First-principles data

Nb2MoTe4 (space group P2_1/m)
functional: r2SCAN+rVV10
cell volume V (Z = 2): 357.3 Å³

GdFeB4 (space group Pbam)
functional: r²SCAN
cell volume V (Z = 4): 234.2 Å³

Mo4Si (space group P-4m2)
functional: r²SCAN
volume of the conventional unit cell: 594.0 Å³
number of atoms in the cell: 40

RbRa2Nb3O10 (space group P1)
functional: HSE06
unit cell volume (16 atoms): 241.0 Å³

YPt2InP (space group P4/nmm)
functional: PBEsol
cell volume (10 atoms): 191.3 Å³

Mn2Co4ZnIn (space group P4/mmm)
functional: MACE-MPA-0 (machine-learned potential)
volume of the unit cell: 102.1 Å³
number of formula units Z: 1

HgPo (space group Fm-3m)
functional: OFR2
unit cell volume (Z = 4): 235.8 Å³
volume per atom: 29.48 Å³

Sr2Ca2MgIn3 (space group R3m)
functional: HSE06
unit cell volume (hexagonal axes): 760.3 Å³
number of atoms in the cell: 24
volume per atom: 31.68 Å³

RbNaMg2Bi2 (space group P4mm)
functional: PET-OMat-S (machine-learned potential)
unit cell volume: 213.1 Å³
number of formula units Z: 1

ScAgZrS4 (space group Imma)
functional: PET-OMat-S (machine-learned potential)
unit cell volume (28 atoms): 625.0 Å³

CuAu-type MnRh
functional: LDA
unit cell volume: 25.73 Å³
number of formula units Z: 1

Mg9Ag11Al4 (space group Cmmm)
functional: r²SCAN
unit cell volume: 856.8 Å³
number of formula units Z: 2

AgTe2Se4 (space group P-1)
functional: r2SCAN+rVV10
unit-cell volume (Z = 1): 187.5 Å³

TeS2 (space group R-3m)
functional: HSE06+D3
volume of the conventional unit cell (hexagonal axes): 227.3 Å³
number of atoms in the cell: 9

ReTcO6 (space group P4/mmm)
functional: optB88-vdW
unit cell volume: 107.7 Å³
number of atoms in the cell: 8

CuPt2AuS3 (space group Imma)
functional: r2SCAN+rVV10
unit cell volume: 569.5 Å³
number of atoms in the cell: 28
volume per atom: 20.34 Å³

W3Pt (space group P6_3/mmc)
functional: r²SCAN
conventional cell volume: 125.8 Å³
number of atoms in the cell: 8
volume per atom: 15.72 Å³

CdAlAsTe (space group R3m)
functional: SevenNet-l3i5 (machine-learned potential)
unit cell volume (hexagonal axes, 12 atoms): 348.4 Å³

HfTa2WC4 (space group R3m)
functional: r²SCAN
unit cell volume (hexagonal axes, Z = 3): 269.1 Å³

bcc Fe (space group Im-3m)
functional: PBE
volume of the conventional unit cell: 22.92 Å³
number of atoms in the cell: 2

ScTiMn4 (space group F-43m)
functional: PET-OMat-S (machine-learned potential)
volume of the conventional unit cell: 318.0 Å³
number of formula units Z: 4

SnGeI4 (space group Pmm2)
functional: rev-vdW-DF2
cell volume (6 atoms): 233.6 Å³
volume per atom: 38.93 Å³

BaPdSn3 (space group Fmm2)
functional: r²SCAN
volume of the unit cell (Z = 4): 546.9 Å³
volume per atom: 27.34 Å³

zinc blende GaSb (space group F-43m)
functional: RPBE+D3
volume of the unit cell: 236.8 Å³
number of formula units Z: 4

Ti6AlC4 (space group Pmma)
functional: r²SCAN
conventional cell volume: 544.7 Å³
number of formula units Z: 4

ScIn2CrO6 (space group R3)
functional: PET-OMat-S (machine-learned potential)
volume of the conventional unit cell (hexagonal axes): 362.7 Å³
number of atoms in the cell: 30

Hf3Ti5Co4Au4 (space group Cm)
functional: r²SCAN
unit cell volume: 516.9 Å³
number of formula units Z: 2

Rb3FeF6 (space group I4/mmm)
functional: PET-OMat-S (machine-learned potential)
cell volume V (20 atoms): 414.6 Å³

IrSiTe (space group P2_1/c)
functional: PET-OMAD-S+D3(BJ) (machine-learned potential)
conventional cell volume: 223.2 Å³
number of atoms in the cell: 12

(NH4)3NaSn4F12 (space group P1)
functional: HSEsol
cell volume (32 atoms): 384.0 Å³
volume per atom: 12.00 Å³

Tl3Tm2YS6 (space group C2/m)
functional: r2SCAN+rVV10
unit-cell volume: 604.6 Å³
number of formula units Z: 2

Y5Rh15B4 (space group P4/mmm)
functional: r²SCAN
cell volume V (Z = 1): 355.4 Å³